DFT results

Ga2 Hg1 Te2 (space group P3̄m1) was studied in r2SCAN+rVV10, where its formation enthalpy equals -0.23 eV/atom.

Within MS2, Ba2 In1 O1 Sr1 (space group P4/mmm) (remark: doubtful: it includes the strain energy of another functional's geometry) is found to have a formation enthalpy of -1.32 eV/atom.

Ba5 Bi2 O11 (space group C2) was studied in r²SCAN, where its formation enthalpy equals -2.14 eV/atom.

Bi1 La1 O2 S1 (space group P3m1) was studied in RPA@r2SCAN (remark: doubtful: it includes the strain energy of another functional's geometry), where its formation enthalpy equals -2.21 eV/atom.

Within OFR2, Al3 Ga1 La1 (space group I4mm) is found to have a formation enthalpy of -0.47 eV/atom.

Within r²SCAN, H6 Nb2 Zr1 (space group Immm) is found to have a formation enthalpy of -0.38 eV/atom.

Within r²SCAN, La3ZnGa2 (space group P4/mmm) is found to have a formation enthalpy of -0.53 eV/atom.

Ag3 As2 Ca3 Sb1 (space group P6̄2m) was studied in PBEsol, where its formation enthalpy equals -0.79 eV/atom.

Ba2 Cd1 Pt2 Zn1 (space group C2/m) was studied in BEEF-vdW, where its formation enthalpy equals -0.70 eV/atom.

Fe1 Se3 V1 (space group P1) was studied in r2SCAN+rVV10, where its formation enthalpy equals -0.62 eV/atom.

TaNb6Co6 (space group R-3m) was studied in PBEsol, where its formation enthalpy equals -0.24 eV/atom.

Experimentally, WS2 (P63/mmc) has a formation enthalpy of -259.41 kJ/mol (298 K). WS2 (space group P-6m2) was studied in r2SCAN+rVV10, where its formation enthalpy equals -0.89 eV/atom.

Fe1 O8 Rb1 Se2 (space group P321) was studied in r2SCAN+U, where its formation enthalpy equals -1.19 eV/atom.

N2S7 (space group P-1) was studied in SG4 (remark: doubtful: it includes the strain energy of another functional's geometry), where its formation enthalpy equals 0.34 eV/atom.

Ga3AlBAs5 (space group R3m) was studied in PBEsol, where its formation enthalpy equals -0.15 eV/atom.

Ni3(P2O7)2 (space group P-1) was studied in r2SCAN+U+rVV10, where its formation enthalpy equals -1.92 eV/atom.